Simulation summary

At the r2SCAN level, ordered Ba₀.₅Sr₀.₅CuAs₂ in Amm2 shows a n(As 4p) per atom summed over filled states of 4.0 and a band center ε_4p − EF of occupied As states of -3.08 eV.
According to r2SCAN, YSeF in P63/mmc has an in-plane (ab) hole effective mass of 0.55 m₀ and a c-axis hole effective mass of 2.1 m₀.
At the r2SCAN level, Ba₃InCl₃F₆ in P6₃/m (for T = 300 K) shows a lattice thermal conductivity along the a axis within a single 100 nm grain of 0.77 W m-1 K-1, a κL along b in a single 100 nm grain of 0.77 W m-1 K-1 and a phonon thermal conductivity in the c direction inside one 100 nm grain of 1.5 W m-1 K-1.
At the r2SCAN+rVV10 level, the R3̄c Al₂O₃(011̄2)/Pnma YAlO₃(110) interface shows an ideal work of separation of 2.30 J/m^2, a shortest distance across the interface of 1.77 Å and an interface dipole potential of 1.04 eV.
At the r2SCAN level, MnNi2AgN in P4/mmm shows a ħω_p (intraband, unscreened) of 2.20 eV, a minimum unscreened plasma energy over polarizations of 2.05 eV, a solar absorptance αs (opaque) of 49 %, a fraction of daylight transmitted by a 10-nm-thick film of 32 %, a hyperbolic spectral bandwidth Δ(ħω) of 0.00 eV and a mean imaginary part of the interband dielectric function from 800 to 2500 nm of 29.
At the dielectric-dependent PBE0 level, the a-Ga₀.₇Zr₀.₃O₁.₆₅/Ge insulator-semiconductor interface (remark: a learned potential made the glass; this method failed its lab check) shows a calculated insulator bandgap Eg of 5.301 eV.
At the r2SCAN+rVV10 level, C₂H₅N₉O in P2₁/c shows a hull distance of 263 meV per atom, an energy of cohesion of 4.36 eV per atom and a density of 1.79 g cm⁻³.
At the r2SCAN level, ordered PdGa₀.₂₅Al₀.₇₅ in R3̄m shows a Drude plasma energy ħΩ_p of 7.92 eV, a square root of the mean-square Fermi velocity of 10.8 ×10⁵ m/s, a ρλ of 8.60 ×10⁻¹⁶ Ω m², a minimum plasma frequency of 7.74 eV, a ħω_p (max) of 8.01 eV and a figure of merit ρλ along the optimal transport axis of 8.39 ×10⁻¹⁶ Ω m².
According to r2SCAN, BaNi₃Si₂ in C2/m has an ε2^inter(3 eV) of 7.3 and an ε2^inter(5 eV) of 6.2.
At the r2SCAN level, CaLa₃Zn₄ in P4/mmm shows a Ca 3d projected DOS at the Fermi level (states/eV per Ca atom) of 0.42, a La 5d projected DOS at the Fermi level (states/eV per La atom) of 1.08, a La 4f projected DOS at the Fermi level (states/eV per La atom) of 0.12 and a Zn 3d projected DOS at the Fermi level (states/eV per Zn atom) of 0.012.
At the r2SCAN+U level, CaCu(CO₃)₂ in P1̄ shows a depth of the opposite-spin VBM below the overall VBM of 0.08 eV and a CBM offset between the two spin channels of 3.17 eV.
At the r2SCAN level, Ca₂Ag₃Ga₄Al in P4̄m2 shows a reflectance dip wavelength of 440 nm and a reflectance at the dip of 47 %.
According to r2SCAN, Sr₄Cu₂Zn₃ in C2/m has an avg. Bader vol. (Sr) of 27.2 Å3, an avg. Bader vol. (Cu) of 24.0 Å3 and an avg. Bader vol. (Zn) of 29.5 Å3.
At the HSE06 level, BaNa₂GeSSe₃ in Cm (-1% isotropic strain within the (001) plane) shows a CBM effective mass of 0.46 m₀.
According to r2SCAN, Hf₄TaN₄ in I4/m has an ε2^inter(0.5 eV) of 35, an ε2^inter(0.75 eV) of 41, an ε2^inter(1 eV) of 44, an ε2^inter(1.25 eV) of 41, an ε2^inter(1.5 eV) of 29 and an ε2^inter(2 eV) of 21.
At the LDA level, K2Li2SeTe in P4mm (+2.4% uniaxial strain along [110]) shows a lowest q = 0 optical phonon frequency ν_opt (minus sign if imaginary) of 81.12 cm^-1, a mean electronic dielectric constant ε∞ of 4.456 and a polarization-averaged long-wavelength refractive index of 2.111.
According to r2SCAN, Zr₄InSnC₂ in P6̄m2 has a Fermi-level DOS including spin-orbit effects of 0.33 per eV per atom.
According to MACE-MPA-0 (machine-learned potential), ordered Sc₃Pt₂Al₀.₅Ga₀.₅ in C2/m has a polycrystalline transverse sound velocity of 2.179 km s⁻¹ and a ΘD (elastic) of 272.5 K.
At the r2SCAN with HSE06 band edges level, Fe on Zn's site in CdZn7Se8 in F-43m (site 24g at 0.0 0.25 0.25, in the growth that favours it most) shows a formation energy at the VBM for charge state +1 of -0.45 eV, a formation energy at the VBM for charge state 0 of 0.29 eV and a formation energy at the VBM for charge state -1 of 2.67 eV.
According to r2SCAN, Co₂Ni₃Ir in C2/m has a Fermi-level DOS including spin-orbit effects of 0.97 per eV per atom and a SOC-corrected cohesive energy of 4.86 eV per atom.
At the r2SCAN+rVV10 level, CdCl2-type CdBr₂ in R3̄m shows a modulus of rigidity (G) of 10.6 GPa, a modulus of elasticity of 27.3 GPa, a Poisson ratio (ν) of 0.29, a density of 5.24 g cm⁻³, a B of 19.5 GPa and a universal anisotropy index (5G_V/GR + KV/KR − 6) of 1.6. In experiments on it, the density is 5192 kg/m³, or 5.192 g/cm³ (298 K).
At the HSE06 with spin–orbit coupling level, n-type conduction in ordered CdSe₀.₅S₀.₅ in P3m1 shows a maximum PF/τ at room temperature of 1.5 ×10¹⁰ W/(m K² s), a maximum PF/τ at 600 K of 4.2 ×10¹⁰ W/(m K² s) and a maximum PF/τ at 900 K of 7.5 ×10¹⁰ W/(m K² s).
According to r2SCAN, O_i at the C54-TiSi₂(311)/Si(111) interface (incorporated dose: 1.3x10^14 at/cm2) (remark: an idealized interface; this method failed its lab check) has a ΔΦBn (doped − undoped) of -0.06 eV.
At the r2SCAN+rVV10 level, cotunnite-type PbBr2 in Pnma shows an rms atomic displacement of lead per Cartesian direction at 298 K of 0.163 Å and an rms atomic displacement of bromine per Cartesian direction at 298 K of 0.143 Å.
According to revPBE+D3, δ-TaN has an E_f of -0.95 eV per atom. As measured, TaN (phase not stated) has a formation enthalpy of -58.2 kcal/mol, or -1.26 eV/atom (298 K).
At the r2SCAN with spin–orbit coupling level, antiperovskite Sr3SnO in Pm-3m (remark: The undoped crystal's own electrons and holes change the coefficient by 10 μV/K or more up to 10¹⁹ per cm³ at 300 K, up to 10¹⁹ at 600 K and up to 10²⁰ at 900 K, and the second set's often at heavier doping and lower temperature too. Those values hang on the gap, and on giving electrons and holes the same relaxation time. r2SCAN usually makes a gap too narrow. HSE06 gives these bands no gap) shows a carrier concentration n = p in the undoped material at room temperature of 1.6e+18 cm^-3, a carrier concentration n = p in the undoped material at 600 K of 7.2e+18 cm^-3 and a carrier concentration n = p in the undoped material at 900 K of 1.8e+19 cm^-3.
According to r2SCAN, AgCuHgSnS₄ in I4̄ has a phonon band centre of 169 cm^-1, a ΘD from the first moment of the phonon DOS of 325 K, a widest phononic band gap of 68 cm^-1, a phonon zero-point energy EZP of 31.5 meV per atom and a specific isochoric heat capacity cv at T = 298 K of 0.299 J/g·K.
According to r2SCAN, Nd7ThRu8O24 in Pm (remark: 4f moments left out; the magnetic order is undecided) has a magnetic moment per atom of 0.17 μ_B/atom.
At the r2SCAN level, LaPt₃Ga₅ in Pnma shows a La 5d projected DOS at the Fermi level (states/eV per La atom) of 0.54, a La 4f projected DOS at the Fermi level (states/eV per La atom) of 0.10, a Pt 5d projected DOS at the Fermi level (states/eV per Pt atom) of 0.19, a Ga 4s projected DOS at the Fermi level (states/eV per Ga atom) of 0.051 and a Ga 4p projected DOS at the Fermi level (states/eV per Ga atom) of 0.28.
At the r2SCAN level, YCu₆Ga₄ in P6̄m2 shows a Vzz(Y) of -2.78 ×10²¹ V/m² and an electric field gradient asymmetry η at the yttrium nucleus of 0.00.
According to r2SCAN with spin–orbit coupling, ordered Sn₀.₈₇₅Ge₀.₁₂₅O₂ in Immm has a carrier concentration n = p in the undoped material at 900 K of 8.3e+14 cm^-3.
According to r2SCAN, Na migration by the interstitial mechanism in TiO2 in P42/mnm (rutile, charge +1) has an energy barrier for migration along [0 0 1] of 0.16 eV and an Em (3D, upper bound) of 1.08 eV.